## K2Hf(IO3)6 (space group R-3)
r2SCAN meta-GGA results
EFG Vzz (K): 1.43 ×10²¹ V/m²
η of the EFG at K: 0.00
K quadrupolar coupling constant CQ (absolute value): 2.08 MHz
highest nuclear quadrupole resonance frequency of potassium: 1.04 MHz
EFG Vzz (Hf): -2.97 ×10²¹ V/m²
η of the EFG at Hf: 0.00

## NiNb4Si (space group I422, tetragonal)
r2SCAN meta-GGA results
EFG Vzz (Nb): 5.26 ×10²¹ V/m²
η of the EFG at Nb: 0.65
Nb quadrupolar coupling constant CQ (absolute value): 40.7 MHz
highest nuclear quadrupole resonance frequency of niobium: 6.54 MHz
EFG Vzz (Ni): 1.20 ×10²¹ V/m²
η of the EFG at Ni: 0.00

## NaSCN (space group Pnma, orthorhombic)
r2SCAN meta-GGA results
EFG Vzz (Na): 0.42 ×10²¹ V/m²
η of the EFG at Na: 0.76
Na quadrupolar coupling constant CQ (absolute value): 1.05 MHz
highest nuclear quadrupole resonance frequency of sodium: 0.574 MHz
EFG Vzz (C): -3.65 ×10²¹ V/m²
η of the EFG at C: 0.05

## Cd2Br3Cl (space group Pm)
r²SCAN+rVV10 results
EFG Vzz (Cl): -3.83 ×10²¹ V/m²
η of the EFG at Cl: 0.20
Cl quadrupolar coupling constant CQ (absolute value): 7.57 MHz
highest nuclear quadrupole resonance frequency of chlorine: 3.81 MHz

## CoThSiC (space group P4/nmm, tetragonal)
r2SCAN meta-GGA results
EFG Vzz (Th): 2.53 ×10²¹ V/m²
η of the EFG at Th: 0.00
Th quadrupolar coupling constant CQ (absolute value): 191 MHz
highest nuclear quadrupole resonance frequency of thorium: 57.2 MHz
EFG Vzz (Co): -1.87 ×10²¹ V/m²
η of the EFG at Co: 0.00

## GaTiSc2C (space group P4/mmm, tetragonal)
r2SCAN meta-GGA results
EFG Vzz (Sc): -10.0 ×10²¹ V/m²
η of the EFG at Sc: 0.14
Sc quadrupolar coupling constant CQ (absolute value): 53.3 MHz
highest nuclear quadrupole resonance frequency of scandium: 11.4 MHz
EFG Vzz (Ti): -15.9 ×10²¹ V/m²
η of the EFG at Ti: 0.00

## Ag2TlRbCl6 (space group R3, rhombohedral)
r²SCAN+rVV10 results
EFG Vzz (Rb): 3.30 ×10²¹ V/m²
η of the EFG at Rb: 0.00
Rb quadrupolar coupling constant CQ (absolute value): 10.6 MHz
highest nuclear quadrupole resonance frequency of rubidium: 5.32 MHz
EFG Vzz (Tl): -1.68 ×10²¹ V/m²
η of the EFG at Tl: 0.00

## BiAgKCl6 (space group C2, monoclinic)
r²SCAN+rVV10 results
EFG Vzz (K): -0.183 ×10²¹ V/m²
η of the EFG at K: 0.62
K quadrupolar coupling constant CQ (absolute value): 0.266 MHz
highest nuclear quadrupole resonance frequency of potassium: 0.141 MHz
EFG Vzz (Ag): -8.66 ×10²¹ V/m²
η of the EFG at Ag: 0.03

## Cr3MgTl2F12 (space group R-3m, rhombohedral)
r²SCAN+U results
EFG Vzz (Tl): -1.38 ×10²¹ V/m²
η of the EFG at Tl: 0.00
EFG Vzz (Mg): 0.29 ×10²¹ V/m²
η of the EFG at Mg: 0.00
Mg quadrupolar coupling constant CQ (absolute value): 1.39 MHz
highest nuclear quadrupole resonance frequency of magnesium: 0.417 MHz

## C10H11NOS (space group P-1)
r²SCAN+rVV10 results
EFG Vzz (O): -13.9 ×10²¹ V/m²
η of the EFG at O: 0.31
O quadrupolar coupling constant CQ (absolute value): 8.61 MHz
highest nuclear quadrupole resonance frequency of oxygen: 2.54 MHz
EFG Vzz (N): -8.17 ×10²¹ V/m²
η of the EFG at N: 0.17

## CuZn2AlSe4 (space group I-42m)
r2SCAN meta-GGA results
EFG Vzz (Se): -7.24 ×10²¹ V/m²
η of the EFG at Se: 0.81

## RbVBr3 (space group P63/mmc)
r²SCAN+U+rVV10 results
EFG Vzz (Rb): 1.49 ×10²¹ V/m²
η of the EFG at Rb: 0.00
Rb quadrupolar coupling constant CQ (absolute value): 4.80 MHz
highest nuclear quadrupole resonance frequency of rubidium: 2.40 MHz
EFG Vzz (V): -0.26 ×10²¹ V/m²
η of the EFG at V: 0.03

## Sn3Rh4La2Sb (space group P-4m2, tetragonal)
r2SCAN meta-GGA results
EFG Vzz (La): 3.20 ×10²¹ V/m²
η of the EFG at La: 0.70
La quadrupolar coupling constant CQ (absolute value): 15.9 MHz
highest nuclear quadrupole resonance frequency of lanthanum: 3.23 MHz
EFG Vzz (Sb): -13.2 ×10²¹ V/m²
η of the EFG at Sb: 0.00

## Ba6Rh2Pd (space group P-31m)
r2SCAN meta-GGA results
EFG Vzz (Pd): 0.56 ×10²¹ V/m²
η of the EFG at Pd: 0.00
Pd quadrupolar coupling constant CQ (absolute value): 8.98 MHz
highest nuclear quadrupole resonance frequency of palladium: 2.69 MHz

## NbFr2OF5 (space group I4mm, tetragonal)
r2SCAN meta-GGA results
EFG Vzz (O): -5.38 ×10²¹ V/m²
η of the EFG at O: 0.00
O quadrupolar coupling constant CQ (absolute value): 3.33 MHz
highest nuclear quadrupole resonance frequency of oxygen: 0.999 MHz

## InAuHfMg (space group P4mm, tetragonal)
r2SCAN meta-GGA results
EFG Vzz (Mg): 0.27 ×10²¹ V/m²
η of the EFG at Mg: 0.00
Mg quadrupolar coupling constant CQ (absolute value): 1.28 MHz
highest nuclear quadrupole resonance frequency of magnesium: 0.385 MHz
EFG Vzz (Hf): 12.1 ×10²¹ V/m²
η of the EFG at Hf: 0.00

## Cu2Ni7Sc3 (space group R-3m, rhombohedral)
r2SCAN meta-GGA results
EFG Vzz (Cu): -4.19 ×10²¹ V/m²
η of the EFG at Cu: 0.00
Cu quadrupolar coupling constant CQ (absolute value): 22.3 MHz
highest nuclear quadrupole resonance frequency of copper: 11.1 MHz

## PbAu2Rb2 (space group C2/c, monoclinic)
r2SCAN meta-GGA results
EFG Vzz (Rb): 5.71 ×10²¹ V/m²
η of the EFG at Rb: 0.93
Rb quadrupolar coupling constant CQ (absolute value): 18.4 MHz
highest nuclear quadrupole resonance frequency of rubidium: 10.5 MHz
EFG Vzz (Pb): 34.3 ×10²¹ V/m²
η of the EFG at Pb: 0.33

## Ir5Ni4Ta4 (space group I4/m, tetragonal)
r2SCAN meta-GGA results
EFG Vzz (Ta): -13.9 ×10²¹ V/m²
η of the EFG at Ta: 0.58
Ta quadrupolar coupling constant CQ (absolute value): 1069 MHz
highest nuclear quadrupole resonance frequency of tantalum: 221 MHz
EFG Vzz (Ni): -2.03 ×10²¹ V/m²
η of the EFG at Ni: 0.03

## Zr5Ga2Sn2 (space group Cmce)
r2SCAN meta-GGA results
EFG Vzz (Ga): 3.02 ×10²¹ V/m²
η of the EFG at Ga: 0.21
Ga quadrupolar coupling constant CQ (absolute value): 12.5 MHz
highest nuclear quadrupole resonance frequency of gallium: 6.29 MHz
EFG Vzz (Sn): 13.6 ×10²¹ V/m²
η of the EFG at Sn: 0.23

## C6H4Br2O (space group P21/c, monoclinic)
r²SCAN+rVV10 results
EFG Vzz (O): 14.6 ×10²¹ V/m²
η of the EFG at O: 0.83
O quadrupolar coupling constant CQ (absolute value): 9.03 MHz
highest nuclear quadrupole resonance frequency of oxygen: 2.46 MHz

## NpLuPO (space group Pmc21, orthorhombic)
r2SCAN meta-GGA results
EFG Vzz (O): 1.06 ×10²¹ V/m²
η of the EFG at O: 0.45
O quadrupolar coupling constant CQ (absolute value): 0.653 MHz
highest nuclear quadrupole resonance frequency of oxygen: 0.189 MHz

## C12H17NO2S4 (space group P-1, triclinic)
r²SCAN+rVV10 results
EFG Vzz (N): 8.85 ×10²¹ V/m²
η of the EFG at N: 0.65
N quadrupolar coupling constant CQ (absolute value): 4.37 MHz
highest nuclear quadrupole resonance frequency of nitrogen: 3.99 MHz

## Al2Y6CO (space group Fm-3m, cubic)
r2SCAN meta-GGA results
EFG Vzz (Y): -13.0 ×10²¹ V/m²
η of the EFG at Y: 0.00
EFG Vzz (Al): 0.00 ×10²¹ V/m²
EFG Vzz (C): 0.00 ×10²¹ V/m²
EFG Vzz (O): 0.00 ×10²¹ V/m²

## PuTlS2 (space group R-3m, rhombohedral)
r²SCAN+rVV10 results
EFG Vzz (Tl): -5.73 ×10²¹ V/m²
η of the EFG at Tl: 0.03
EFG Vzz (S): 1.72 ×10²¹ V/m²
η of the EFG at S: 0.49
S quadrupolar coupling constant CQ (absolute value): 2.89 MHz
highest nuclear quadrupole resonance frequency of sulfur: 1.50 MHz

## In2Ag2Ca2Ba (space group R-3m, rhombohedral)
r2SCAN meta-GGA results
EFG Vzz (Ba): -5.57 ×10²¹ V/m²
η of the EFG at Ba: 0.00
Ba quadrupolar coupling constant CQ (absolute value): 31.8 MHz
highest nuclear quadrupole resonance frequency of barium: 15.9 MHz
EFG Vzz (Ca): 0.43 ×10²¹ V/m²
η of the EFG at Ca: 0.00

## InBi3Te4 (space group I4/mmm, tetragonal)
r²SCAN+rVV10 results
EFG Vzz (In): 1.37 ×10²¹ V/m²
η of the EFG at In: 0.00
In quadrupolar coupling constant CQ (absolute value): 25.5 MHz
highest nuclear quadrupole resonance frequency of indium: 4.25 MHz

## Bi3AsS6 (space group Cmc21, orthorhombic)
r²SCAN+rVV10 results
EFG Vzz (As): -12.4 ×10²¹ V/m²
η of the EFG at As: 0.42
As quadrupolar coupling constant CQ (absolute value): 93.3 MHz
highest nuclear quadrupole resonance frequency of arsenic: 48.0 MHz

## Zn2TeO5 (space group C2/c, monoclinic)
r2SCAN meta-GGA results
EFG Vzz (Zn): -2.97 ×10²¹ V/m²
η of the EFG at Zn: 0.45
Zn quadrupolar coupling constant CQ (absolute value): 8.76 MHz
highest nuclear quadrupole resonance frequency of zinc: 2.53 MHz
EFG Vzz (Te): 19.5 ×10²¹ V/m²
η of the EFG at Te: 0.15

## AgLaCaTe2Se (space group Cmcm, orthorhombic)
r²SCAN+rVV10 results
EFG Vzz (Se): -11.3 ×10²¹ V/m²
η of the EFG at Se: 0.85

## BaCr3B4O12 (space group R32, rhombohedral)
r²SCAN+U results
EFG Vzz (Ba): -9.50 ×10²¹ V/m²
η of the EFG at Ba: 0.00
Ba quadrupolar coupling constant CQ (absolute value): 54.2 MHz
highest nuclear quadrupole resonance frequency of barium: 27.1 MHz
EFG Vzz (Cr): 2.97 ×10²¹ V/m²
η of the EFG at Cr: 0.19

## Zn2La2Si (space group C2/m, monoclinic)
r2SCAN meta-GGA results
EFG Vzz (Si): 1.19 ×10²¹ V/m²
η of the EFG at Si: 0.96